{"formula": "Tl2Cd2(SO4)3", "sg": "P213", "xc": "vdW-DF-cx", "elastic stiffness c33 [GPa]": 63.8, "elastic stiffness c44 [GPa]": 19.6, "elastic stiffness c66 [GPa]": 19.6, "expt.": "C44 = 19.5 GPa (I (cubic), single crystal, Brillouin scattering)"}
{"formula": "potassium lead chloride KPb2Cl5", "sg": "P21/c", "xc": "AM05", "remark": "it relaxed far from the starting structure", "elastic stiffness c33 [GPa]": 35.2, "elastic stiffness c44 [GPa]": 10.8, "elastic stiffness c66 [GPa]": 11.4}
{"formula": "Mg3Sc4Al intermetallic", "sg": "P4/mmm", "xc": "DFT (PBEsol)", "elastic stiffness c33 [GPa]": 68.44, "elastic stiffness c44 [GPa]": 67.38, "ν_VRH": 0.261, "longitudinal wave velocity of the polycrystalline aggregate [km/s]": 6.117, "isotropic aggregate V_S [km/s]": 3.479, "Debye temperature Θ_D from the average sound velocity [K]": 413.6}
{"formula": "YbAgGe", "sg": "P-62m", "xc": "vdW-DF2", "elastic stiffness c33 [GPa]": 56.1, "elastic stiffness c44 [GPa]": 32.0, "elastic stiffness c66 [GPa]": 17.1, "expt.": "C33 = 39.7 GPa (hexagonal, single crystal, 4.2 K, zero field, ultrasonic phase comparison), C44 = 34.4 GPa (single crystal, 4.2 K, zero magnetic field, ultrasonic phase comparison), C66 = 25 GPa (hexagonal, single crystal, 4.2 K, zero field, ultrasonic phase comparison)"}
{"formula": "Ta", "sg": "Im-3m", "xc": "OFR2", "elastic stiffness c33 [GPa]": 281, "elastic stiffness c44 [GPa]": 73.9, "elastic stiffness c66 [GPa]": 73.9, "expt.": "C44 = 82.6 GPa (cubic, single crystal, 298 K)"}
{"formula": "hexagonal HfB2", "xc": "rVV10", "elastic stiffness c33 [GPa]": 437, "elastic stiffness c44 [GPa]": 256, "elastic stiffness c66 [GPa]": 259}
{"formula": "Ca4MgIn3", "sg": "R-3m", "xc": "DFT (PBEsol)", "elastic stiffness c33 [GPa]": 88.50, "elastic stiffness c44 [GPa]": 19.19, "ν_VRH": 0.241, "longitudinal wave velocity of the polycrystalline aggregate [km/s]": 4.070, "isotropic aggregate V_S [km/s]": 2.378, "Debye temperature Θ_D from the average sound velocity [K]": 259.4}
{"formula": "cubic RbBH4", "sg": "F-43m", "xc": "RPBE", "elastic stiffness c33 [GPa]": 17.5, "elastic stiffness c44 [GPa]": 4.9, "elastic stiffness c66 [GPa]": 4.9}
{"formula": "ScRu2CoGa4", "sg": "R-3m", "xc": "DFT (PBEsol)", "elastic stiffness c33 [GPa]": 201.6, "elastic stiffness c44 [GPa]": 67.56, "ν_VRH": 0.339, "longitudinal wave velocity of the polycrystalline aggregate [km/s]": 5.220, "isotropic aggregate V_S [km/s]": 2.578, "Debye temperature Θ_D from the average sound velocity [K]": 358.5}
{"formula": "NiLuZn intermetallic", "sg": "P-62m", "xc": "DFT (r2SCAN)", "elastic stiffness c33 [GPa]": 120.0, "elastic stiffness c44 [GPa]": 53.77, "ν_VRH": 0.384, "longitudinal wave velocity of the polycrystalline aggregate [km/s]": 3.732, "isotropic aggregate V_S [km/s]": 1.618, "Debye temperature Θ_D from the average sound velocity [K]": 213.0}
{"formula": "orthorhombic LaGaO3", "sg": "Pnma", "xc": "r2SCAN+D3", "elastic stiffness c33 [GPa]": 341, "elastic stiffness c44 [GPa]": 107, "elastic stiffness c66 [GPa]": 92.2}
{"formula": "calcium mercury iodide Ca2HgI4", "sg": "R-3m", "xc": "vdW-DF2", "elastic stiffness c33 [GPa]": 12.88, "elastic stiffness c44 [GPa]": 3.94, "ν_VRH": 0.265}